First-principles data

| crystal | symmetry | functional | cell volume V (hexagonal axes) [Å³] | number of formula units Z | volume per atom [Å³] |
|---|---|---|---|---|---|
| Ca2BiNbO6 | R-3, rhombohedral | DFT-PBEsol | 417.6 | 3 | 13.92 |